| crystal | space group | theory | result |
|---|---|---|---|
| LiTlPo | P4/nmm | r²SCAN+rVV10 | effective mass of electrons in the (001) plane 0.35 m_e; electron m* (∥ c) 0.14 m_e |
| CsAgPSe3 | P21/c | r²SCAN+rVV10 | electron effective mass m$_e$* along the b direction 0.40 m_e; electron effective mass at 11° from c* 0.51 m_e; effective electron mass at 11° to the a direction 1.1 m_e |
| C$_{12}$H$_7$Cl$_3$ | P$\bar{1}$, no. 2 | r²SCAN+rVV10 | electron effective mass in a direction tilted 16 degrees from the c axis 1.5 m_e; effective mass of conduction electrons along a direction inclined 19° to the reciprocal lattice vector a* 2.2 m_e |
| Cs$_2$VBr$_5$Cl | Fmm2, no. 42 | r²SCAN+U+rVV10 | effective mass of electrons along the crystallographic a axis 1.8 m_e; electron m* (∥ c) 1.9 m_e; electron effective mass m$_e$* along the b direction 5.2 m_e |
| Ba$_2$LuWO$_6$ | R$\bar{3}$m, no. 166 | r²SCAN+U | effective mass of electrons in the (001) plane 0.97 m_e; electron m* (∥ c) 0.89 m_e |
| La$_2$PrNdO$_4$Se$_3$ | Amm2, no. 38 | r2SCAN meta-GGA | effective mass of electrons along the crystallographic a axis 0.11 m_e; electron effective mass m$_e$* along the b direction 2.4 m_e; electron m* (∥ c) 4.2 m_e |
| C$_9$H$_{11}$N$_3$S$_2$ | P$\bar{1}$, no. 2 | r²SCAN+rVV10 | electron effective mass at 19° from c* 1.3 m_e; effective mass of conduction electrons along a direction inclined 11° to the reciprocal lattice vector a* 2.0 m_e; m$_e$* at 12° from b 3.0 m_e |
| GdScO$_3$ | Imma, no. 74 | r2SCAN meta-GGA | effective mass of electrons along the crystallographic a axis 16 m_e; electron effective mass m$_e$* along the b direction 21 m_e |